Simulation summary

Crystal & Space group & Method & Result \\
\hline
WMo$_2$S$_2$Se$_4$ & Cm & PET-OMAD-S+D3(BJ) (machine-learned potential) & cell volume V (18 atoms) 322.2 Å³; volume per atom 17.90 Å³ \\
Co3F10 & P-1 & r2SCAN+U & cell volume (Z = 1) 164.1 Å³ \\
PdB$_3$ & P$\bar{3}$m1 & r²SCAN & unit cell volume (Z = 4) 142.4 Å³ \\
ScMoAl & Amm2 & r²SCAN & cell volume (24 atoms) 431.3 Å³ \\
CuAsPCl & P3m1 & PBE+D3(BJ) & cell volume 72.84 Å³; number of formula units Z 1 \\
V$_4$PoTe$_3$ & Pmm2 & r2SCAN+rVV10 & unit-cell volume 186.4 Å³; number of formula units Z 1; volume per atom 23.30 Å³ \\
lead diselenite (PbSe$_2$O$_5$) & P2$_1$/c & MACE-MPA-0 (machine-learned potential) & volume of the unit cell (Z = 4) 569.5 Å³; volume per atom 17.80 Å³ \\
InTe & P63/mmc & WC & unit cell volume 117.4 Å³; number of formula units Z 2 \\
C$_2$I & Pmma & r²SCAN & volume of the conventional unit cell 246.0 Å³; number of formula units Z 4; volume per atom 20.50 Å³ \\
As$_4$Se$_2$S$_3$ & C2/c & r2SCAN+rVV10 & conventional cell volume 922.7 Å³; number of formula units Z 4; volume per atom 25.63 Å³ \\
ZrTaW$_2$Si$_8$ & C222 & PBE & unit cell volume (Z = 2) 353.8 Å³ \\
Pd$_7$Ni & Fm$\bar{3}$m & HISS & volume of the conventional unit cell (Z = 4) 466.3 Å³ \\